Calculated properties

CrCoIr6 (P4/mmm) / r²SCAN+SOC / orbital moment per Co atom (M ∥ c) 0.093 μ_B / orbital moment μ$_{L}$ of Cr with magnetisation parallel to [110] 0.055 μ_B
rhombohedral Cs$_{3}$Mn$_{2}$I$_{8}$ (R-3m) / r²SCAN+U+rVV10 / average volume per atom 46.0 Å3/atom
trigonal ordered AgGa$_{0.5}$Al$_{0.5}$O$_{2}$ (P-3m1), Si$_\text{Al}$ center / r²SCAN with HSE06 band edges (remark: further charges may be stable) / donor level (+/0) above E$_{v}$ 2.37 eV / donor level (+/0) below E$_{c}$ 0.06 eV
orthorhombic BaSrZnTe$_{3}$ (Pnma) / r²SCAN+rVV10 / electron m* (∥ b) 0.19 m_0 / effective electron mass in the a direction 0.81 m_0 / electron mass parallel to the c-axis 1.4 m_0
pyrite-type platinum diantimonide / r²SCAN+rVV10 / modulus of rigidity (G) 72.6 GPa / Young's modulus (Y) 182 GPa
tetragonal SrLa$_{2}$S$_{2}$H$_{4}$ (I4/mmm) / PBEsol / E$_{form}$ -1.28 eV per atom
Y2VO4(AsO4) (I-4m2), electrons / HSE06+SOC / maximum PF/τ at 300 K 5.5 ×10¹⁰ W/(m K² s) / maximum PF/τ at 600 K 12 ×10¹⁰ W/(m K² s) / maximum PF/τ at 900 K 14 ×10¹⁰ W/(m K² s)
Y5Co2Pt (I4/mcm) / r²SCAN / number of electrons in occupied 4d states per Y atom 2.1 / occupied Y 4d band center relative to the Fermi level -1.80 eV / number of electrons in occupied 3d states per Co atom 7.9 / occupied Co 3d band center relative to the Fermi level -1.88 eV / number of electrons in occupied 5d states per Pt atom 9.0 / occupied Pt 5d band center relative to the Fermi level -3.57 eV
orthorhombic Ba$_{2}$SrCrN$_{4}$ (Pmmn) / r²SCAN (remark: elastically unstable) / elastic modulus c$_{44}$ -37.3 GPa / elastic modulus c$_{55}$ -8.3 GPa / elastic modulus c$_{66}$ 49.6 GPa
orthorhombic K$_{5}$AsS$_{4}$Br$_{2}$ (Amm2) / r²SCAN+rVV10 / formation energy relative to the convex hull 62 meV atom⁻¹ / E$_{coh}$ per atom 3.21 eV per atom / density 2.40 g/cc
monoclinic LuTa$_{3}$O$_{9}$ (P2$_{1}$/m) / r²SCAN / number of electrons in occupied 2p states per O atom 4.9 / centroid of the occupied O 2p PDOS (E$_{VBM}$ = 0) -2.24 eV
LuCuSn (P63mc), holes / r²SCAN+SOC (remark: The undoped crystal's own electrons and holes change the coefficient by 10 μV/K or more up to 10²¹ per cm³ at 300 K, up to 10²¹ at 600 K and up to 10²¹ at 900 K, and the second set's often at heavier doping and lower temperature too. Those values, of which some even have their sign reversed, hang on the overlap, and on giving electrons and holes the same relaxation time. r2SCAN can close a real gap. HSE06 gives these bands no gap) / S at carrier concentration 1e+18 cm⁻³ and T = 600 K -22 μV/K / S at carrier concentration 1e+19 cm⁻³ and T = 600 K -22 μV/K / S at carrier concentration 1e+20 cm⁻³ and T = 600 K -22 μV/K / S at carrier concentration 1e+21 cm⁻³ and T = 600 K -9 μV/K
triclinic Rb$_{4}$In$_{2}$S$_{5}$ (P-1) / r²SCAN+rVV10 / centroid of the occupied S 3p PDOS (E$_{VBM}$ = 0) -1.25 eV
mullite-type BiMn$_{2}$O$_{5}$ / HSE06 / theoretical energy band gap 2.79 eV; vs measured: band gap = 1.2 eV (approximate value)
C13H12ClN3O4 (C2/c) / r²SCAN+rVV10 shifted to the HSE06 gap / refractive index n (λ → ∞) 2.02 / ion-clamped dielectric constant 4.09 / optical constant n at 589 nm 2.33 / birefringence in the long-wavelength limit 0.984 / birefringence at 589 nm 1.611 / direct absorption onset at α = 1 μm⁻¹ 2.73 eV
cubic NbRhIrCu (F-43m) / r²SCAN / average atomic basin volume of niobium from Bader analysis 11.8 Å³ / average atomic basin volume of rhodium from Bader analysis 16.1 Å³ / average atomic basin volume of iridium from Bader analysis 18.9 Å³ / average atomic basin volume of copper from Bader analysis 10.9 Å³
monoclinic CaLaBiFeO$_{6}$ (Pc) / r²SCAN+U / electronic DOS at the Fermi energy 0.065 per eV per atom
triclinic Nd$_{2}$As$_{4}$O$_{9}$ (P-1) / HSE06 (remark: 4f levels left out) / theoretical energy band gap 4.52 eV
trigonal Mg$_{3}$AgAu$_{2}$ (P-3m1) / r²SCAN / optical reflectivity R at 450 nm 85 % / optical reflectivity R at 550 nm 85 % / optical reflectivity R at 633 nm 82 % / optical reflectivity R at 650 nm 81 %
monoclinic Na$_{2}$Ga$_{2}$O$_{2}$SSe (Pm), +2% biaxial strain in the (001) plane / r²SCAN (remark: without LO-TO splitting) / maximum zone-center phonon frequency (no LO-TO splitting) 695 cm⁻¹
orthorhombic Mg$_{7}$SiN$_{6}$ (Ibam) / r²SCAN / average volume per atom 11.3 Å3/atom
triclinic CsC$_{4}$O$_{3}$N$_{2}$H$_{4}$I (P-1), hole carriers / HSE06+SOC / S at carrier concentration 1e+18 cm⁻³ and T = 600 K 727 μV/K / S at carrier concentration 1e+19 cm⁻³ and T = 600 K 529 μV/K / S at carrier concentration 1e+20 cm⁻³ and T = 600 K 330 μV/K / S at carrier concentration 1e+21 cm⁻³ and T = 600 K 127 μV/K
monoclinic barium bismuthate (C2/m) / r²SCAN / electron effective mass in a direction tilted 9 degrees from the perpendicular to the ab plane 0.16 m_0 / electron effective mass at 9° from the a axis 0.32 m_0 / electron m* (∥ b) 0.37 m_0
monoclinic KBeInF$_{4}$ (P2$_{1}$/m) / r²SCAN+rVV10 shifted to the HSE06 gap / theoretical energy difference ΔE (absorption onset minus band gap) 0.01 eV / direct absorption onset at α = 10 μm⁻¹ 1.77 eV / theoretical maximum power conversion efficiency of a 0.5 μm thick solar cell from direct absorption 27.7 %